First-principles data

We ran r2SCAN+D4 on Li2Bi4Te in R-3m and found that its exfoliation energy is 22.8 meV/Å² and its exfoliation energy without the dispersion term is 12.9 meV/Å².

We ran PBEsol+DMFT at 600 K with a fixed double counting on FeCo3Ge in R-3m (double counting: fixed, bands: pbesol, kelvin: 600) and found that its magnetic ions' share of the states at the poorer edge of the gap by DMFT, taken as 0 if there is no gap or a wide band sets it is 0.00 %.

We ran AMSET (on r2SCAN's bands) on LaGaTe₂ in R3̄m (light: 405, lifetime: 1, gap: HSE06, bands: semilocal) and found that its mobility of electrons in the cell is 27.0 cm²/(V s) and its mobility of holes in the cell is 103.2 cm²/(V s).

We ran DFT-LDA on a sheet of TiSSe (+4% uniaxial strain in its plane, at right angles to a shortest lattice vector) and found that its lowest optical phonon at the zone centre (negative if imaginary) is 140.3 cm⁻¹.

When Ca₆Al₇O₁₆ in I4̄3d is calculated with HSE, the calculated band gap is 0.00 eV.

When AlSbGa₂Se₄Te₂ in R3m (2 + 2 superlattice) is calculated with r2SCAN+D3(BJ) (remark: doubtful: the gap is so narrow that the bands may be crossed or inverted), the calculated band gap is 0.14 eV.

When the (11-20) surface of YScCS in R3m (7.1 Å film) is calculated with WC, the surface ionization energy is 3.18 eV.

When HfTi₂Zn in P4/mmm is calculated with r²SCAN, the wavelength (dip in reflectance) is 440 nm and the reflectance (dip in reflectance) is 49 %.

We ran r²SCAN on Pt₂AuGa₂ in P4/mbm and found that its colour CIELAB (L*) is 79, its colour CIELAB (a*) is 2, its colour CIELAB (b*) is 0.00 and its colour CIELAB (C*) is 2.

When Pd4CuBi in C2/m is calculated with r²SCAN, the electrons per atom (filled shells, Bi 6p) is 3.1 and the band centre from the Fermi level (filled shells, Bi 6p) is -4.56 eV.

When the (211) surface of ThB₄ in P4/mbm (top layer B, then B and ThB₄) is calculated with r²SCAN, the tensile surface stress averaged over directions is 2.0 N/m.

We ran r2SCAN + SOC on conduction electrons in Ba₂Sr(PO₄)₂ in R3̄m and found that its Seebeck coefficient at 600 K (doping 1e+18 per cm³) is -702 μV/K, its Seebeck coefficient at 600 K (doping 1e+19 per cm³) is -504 μV/K, its Seebeck coefficient at 600 K (doping 1e+20 per cm³) is -308 μV/K and its Seebeck coefficient at 600 K (doping 1e+21 per cm³) is -130 μV/K.

We ran r²SCAN on Pb4ZnS3Se2 in R3m and found that its hole mass (harmonic mean over directions) is 0.531 m_e.

We ran r²SCAN on La₂Pt₄Ga₃Sb in P4̄m2 and found that its absorption of a small sphere in water (400 to 700 nm) is 23 μm²/μm³ and its absorption of a small sphere in water (700 to 1350 nm) is 5.6 μm²/μm³.

When Ag₂Te₂Se₅ in Ima2 is calculated with r2SCAN+rVV10, the energy above hull is 75 meV/atom, the cohesive energy is 2.75 eV/atom, the density is 5.76 g/cm³ and the formation energy with spin-orbit coupling is 0.015 eV/atom.

When Na₂BiSbS₄ in P2/m is calculated with r²SCAN, the energy above hull is 34 meV/atom, the cohesive energy is 3.16 eV/atom, the density is 4.49 g/cm³ and the formation energy with spin-orbit coupling is -0.760 eV/atom.